Simulation summary

When MoCoZn [I4mm, tetragonal] is calculated with DFT-r2SCAN, the bare intraband plasma frequency ħω_p is 4.81 eV, the smallest eigenvalue of the unscreened plasma frequency tensor is 2.52 eV, the position of the lowest plasmon resonance is 16.90 eV, the solar absorptance of an opaque sample is 41 %, the visible transmittance T_vis at a film thickness of 10 nm is 15 % and the spectral width of the indefinite-permittivity range is 0.00 eV.

When CSe [Pnma, orthorhombic] is calculated with HSE06+D3, the theoretical E_gap is 4.2 eV.

When AgLa2O3H [Immm, orthorhombic] is calculated with DFT-r2SCAN, the formation enthalpy is -2.2 eV per atom.

When AcNiZn2 [Cmcm, orthorhombic] is calculated with DFT-r2SCAN, the ρ × λ (worst axis) is 27.6 ×10⁻¹⁶ Ω m².

We ran r²SCAN+U on FeInF6 [R-3, rhombohedral] (at a temperature of 300 K) and found that its wavenumber below which modes carry 50% of the heat in a polycrystal with 100 nm grains is 65 cm-1 and its wavenumber below which modes carry 90% of the heat in a polycrystal with 100 nm grains is 251 cm-1.

We ran r²SCAN + spin-orbit coupling on beta-potassium carbonate and found that its hole-band spin splitting is 0.00 meV, its linear-in-k valence-band spin-splitting parameter is 0.00 eV Å, its conduction-band spin splitting Δc is 0.00 meV and its CB spin-splitting coefficient α is 0.00 eV Å.

When BiSbSe3 [P21/m] is calculated with PET-OMAD-S (machine-learned potential), the min. optical phonon freq. at Γ (imag. as negative) is 35.47 cm-1.

When free carriers (electrons) in BaMgAs2 [Fmm2, orthorhombic] is calculated with r²SCAN + spin-orbit coupling (remark: The undoped crystal's own electrons and holes change the coefficient by 10 μV/K or more up to 10¹⁹ per cm³ at 300 K, up to 10¹⁹ at 600 K and up to 10²⁰ at 900 K, and the second set's often at heavier doping and lower temperature too. Those values hang on the gap, and on giving electrons and holes the same relaxation time. r2SCAN usually makes a gap too narrow. HSE06 gives these bands a gap of 0.12 eV), the Seebeck coefficient (1e+18 cm⁻³ doping, 300 K) is -106 μV/K, the Seebeck coefficient (1e+19 cm⁻³ doping, 300 K) is -94 μV/K and the Seebeck coefficient (1e+20 cm⁻³ doping, 300 K) is -40 μV/K.

When FePd4Zn3 [P4/mmm, tetragonal] is calculated with DFT-r2SCAN, the ⟨V_Bader⟩(Fe) is 11.2 Å³, the ⟨V_Bader⟩(Pd) is 16.6 Å³ and the ⟨V_Bader⟩(Zn) is 11.2 Å³.

When HfTi3CN [Amm2] is calculated with DFT-HSE06, the min. optical phonon freq. at Γ (imag. as negative) is 88.19 cm-1.

We ran DFT-r2SCAN on Sr3GaN3 [P63/m, hexagonal] (at a temperature of 300 K) and found that its cubic force at classical thermal amplitudes (% of harmonic) is 18, its Γ_4ph as a percentage of Γ_total for heat-carrying phonons is 5 and its percentage of lattice thermal conductivity from wave-like tunnelling is 4.

We ran DFT (LDA) on ScZrGa [P4/nmm, tetragonal] and found that its DOS within ~0.2 eV of EF is 0.711 states/eV per atom.

When F(Te) in CdInSbTe [R3m, rhombohedral] (growth conditions most conducive to defect formation) is calculated with r²SCAN+rVV10 with HSE06 band edges, the formation energy in the +1 charge state with the Fermi level at the valence band maximum is 0.83 eV and the formation energy in the -1 charge state with the Fermi level at the valence band maximum is 2.09 eV.

When Sc2Ni3Pd3 [Pmmm, orthorhombic] is calculated with r²SCAN + spin-orbit coupling, the spin part of the magnetisation is 0.10 T.

We ran r²SCAN+rVV10 on Fe4Te3S [P4mm, tetragonal] and found that its bulk elastic modulus is 26 GPa.

When double perovskite Sr2CaIrO6 (at a temperature of 300 K) is calculated with DFT-r2SCAN, the cubic force at classical thermal amplitudes (% of harmonic) is 16, the Γ_4ph as a percentage of Γ_total for heat-carrying phonons is 10 and the percentage of lattice thermal conductivity from wave-like tunnelling is 10.

We ran r²SCAN+rVV10 on Ca2Y3Te6 [C2/m, monoclinic] and found that its bare intraband plasma frequency ħω_p is 2.66 eV, its smallest eigenvalue of the unscreened plasma frequency tensor is 2.37 eV, its position of the lowest plasmon resonance is 1.01 eV, its interband absorption onset energy is 2.40 eV, its transparency window width above the plasmon energy is 1.39 eV and its solar absorptance of an opaque sample is 73 %.

When Mn(Cu) (site 1 of 2) in YbCu2 [P63/mmc, hexagonal] (site fraction 1/24) is calculated with r²SCAN+rVV10, the total magnetization of the cell is 4.283 μ_B and the largest local spin magnetic moment μ_spin is 3.748 μ_B.

We ran r²SCAN+rVV10 on Ba4Fe2S4I5 [I4/m] and found that its EFG Vzz (S) is -4.68 ×10²¹ V/m², its quadrupole asymmetry parameter for sulfur is 0.08, its modulus of the sulfur nuclear quadrupole coupling e²Qq/h is 7.85 MHz and its max. NQR freq. (S) is 3.93 MHz.

When CoNiCuGa [F-43m] is calculated with DFT-r2SCAN, the g(EF) is 0.40 per eV per atom.

When Mn(Mg) in MgCdTe2 [P-4m2, tetragonal] is calculated with r²SCAN+rVV10 with HSE06 band edges (remark: further charges may be stable), the no. of unpaired e⁻ (charge 0) is 5.

We ran r²SCAN+rVV10 on NaBeCl3 [P-1, triclinic] and found that its effective electron mass at 12° to the [01−1] direction is 0.45 m_0, its effective electron mass at 13° to the [011] direction is 0.46 m_0 and its effective mass of conduction electrons along a direction inclined 6° to the reciprocal lattice vector a* is 0.50 m_0.

When YNb2O6 [C2/m] is calculated with DFT-r2SCAN, the total magnetic moment per atom is 0.0 μ_B/atom.

We ran TASK on Sc2SnN [R-3m, rhombohedral] and found that its DOS within ~0.2 eV of EF is 0.262 states/eV per atom and its mean magnitude of the group velocity on the Fermi surface is 5.967 10⁵ m/s.